Computed values

Compound, Space group, Functional, Log moment slope with log volume, Hydrostatic bulk modulus [GPa]
Cl₆IrLi₂, No. 148, r2SCAN+rVV10, 0.18, 18.5
VFeGa, I4mm, r2SCAN, 3.28, 127
Cr₂IrNi, No. 123, r2SCAN, 1.68, 196
Ba₂O₅V₂, No. 123, r2SCAN+U, 0.45, 119
Ti4AgIn3, I4/mmm, r2SCAN, 0.88, 102
GaMn₃, No. 225, r2SCAN, 0.57, 93.1
Ge₂NbTiY₂, No. 115, r2SCAN, -0.09, 98.3
AuLa₂Sn₂, No. 12, r2SCAN, 0.62, 68.4
Ti5Co4Al, P4/mmm, r2SCAN, 1.48, 150
CrCo3P4, Pm, r2SCAN, 18.6, 165